Simulation summary

Formula; Space group; Method; Remark; Result
Ca2Au3Al; Cm, no. 8; r²SCAN; -; volume of the conventional unit cell (Z = 2) 262.9 Å³
CaC2; P4_2/mnm, no. 136; GGA-PBEsol; -; "unit cell volume 100.6 Å³; number of atoms in the cell 6"
CoNiAl2; P4/mmm; GGA-PBEsol; -; "volume of the unit cell (Z = 1) 46.13 Å³; volume per atom 11.53 Å³"
Li2CO3; Cm, no. 8; r2SCAN+rVV10; -; "unit cell volume 113.8 Å³; number of formula units Z 2"
Cu2ZnGeS4; Ama2, no. 40; GGA-PBEsol; -; unit cell volume (Z = 4) 592.2 Å³
rock-salt MnO; -; r2SCAN+U; -; unit cell volume (Z = 4) 87.60 Å³
In3AlN4; P3m1; MACE-MPA-0+D3(BJ) (machine-learned potential); -; "volume of the conventional unit cell 115.4 Å³; number of formula units Z 1"
Y2PS; C2/m, no. 12; PET-OMAD-S (machine-learned potential); -; unit cell volume (Z = 2) 169.7 Å³
SrMg2Au2Pb2; R-3m; GGA-PBEsol; -; "conventional cell volume (hexagonal axes, Z = 3) 508.2 Å³; volume per atom 24.20 Å³"
MgZnO2; I4_1/amd, no. 141; SevenNet-0 (machine-learned potential); -; "unit cell volume 158.3 Å³; number of formula units Z 4"
Li2F; P-3m1, no. 164; PW91; -; "conventional cell volume 36.62 Å³; number of formula units Z 1"
LiTlI2; Cmcm, no. 63; GGA-PBEsol; -; unit cell volume (16 atoms) 560.9 Å³
NaLaNi4Si2; P-6m2, no. 187; LDA; -; "unit cell volume 130.9 Å³; number of formula units Z 1"
CuPt2NiAl4; Pmmm, no. 47; HSE; -; "volume of the unit cell 107.5 Å³; number of atoms in the cell 8"
RhPt2; P-3m1, no. 164; GGA-PBEsol; -; conventional cell volume (3 atoms) 43.57 Å³
NiNb2O6; Cmmm, no. 65; MACE-MPA-0 (machine-learned potential); not the ground state; "unit-cell volume 427.8 Å³; number of atoms in the cell 36"